Compound	Symmetry	Case	Method	Remark	Result
orthorhombic Sc2TiO5	Pnma, #62	-	r2SCAN	-	density 3.90 g/cm³; cohesive energy 6.97 eV/atom
Sr2Rh4SnGe3	P-4m2	-	r2SCAN	metallic, and in good metals electrons carry most of the heat	bulk over shear modulus 2.89; longitudinal sound speed 4.58 km/s; transverse sound speed 2.23 km/s; mean sound speed 2.51 km/s; Debye temperature 277 K; minimum lattice thermal conductivity 0.70 W/(m K)
rhombohedral Ni3Se4	R-3m, #166	on the lattice of Pt3Se4	TM	-	density of states within about 0.2 eV of the Fermi level 0.550 states/eV per atom
cubic HfPdNiGa	F-43m, #216	-	PBEsol	-	lowest optical phonon at the zone centre (negative if imaginary) 94.48 cm⁻¹
orthorhombic SrCaMgSbAs	Cmc21, #36	at 600 K	r²SCAN+rVV10	-	cubic forces at classical thermal displacements percent of harmonic 25; four phonon percent of heat carrying phonons scattering 14; tunnelling percent of conductivity 12
MgAgGa	P-6m2	-	r2SCAN	-	plasma frequency 7.07 eV; rms Fermi velocity 11.0 ×10⁵ m/s; resistivity times mean free path 11.4 ×10⁻¹⁶ Ω m²; lowest plasma frequency 6.67 eV; highest plasma frequency 7.81 eV; resistivity times mean free path along best axis 9.45 ×10⁻¹⁶ Ω m²
tetragonal GaSnBi2	P4/mmm, #123	-	r²SCAN+rVV10	-	permittivity at 633 nm (ε1) -27; permittivity at 633 nm (ε2) 34
NiGe(BO3)2	R-3	at 600 K	r²SCAN+U	-	lattice thermal conductivity 10 W/(m K); isotopically pure lattice thermal conductivity 10 W/(m K); lattice thermal conductivity in 100 nm grains 7.5 W/(m K); lattice thermal diffusivity 2.5 mm²/s; isochoric heat capacity 4.03 MJ/(m³ K); heat capacity weighted anharmonic linewidth percent of frequency 1.9
trigonal CaIr2P2	P3221, #154	-	r2SCAN	-	hole Frohlich coupling 0.233; hole polaron binding 6.8 meV; hole polaron mass 0.73 m_e; mean longitudinal polar phonon 29 meV
rhombohedral CaSc3(BO3)4	R32, #155	(01-12) surface, O termination above CaBO (out of CaScB2O2) and O and, on the other side, O termination above ScBO (out of CaScB2O2), O and O	r2SCAN	-	mean surface energy 0.92 J/m²; mean tensile surface stress averaged over directions 0.4 N/m
trigonal InAl2Ge2	P-3m1, #164	-	r2SCAN	-	energy of formation 0.05 eV/atom
orthorhombic Y6ZnSe4	Cmcm, #63	-	r²SCAN+rVV10	-	resistivity times mean free path along worst axis 33.9 ×10⁻¹⁶ Ω m²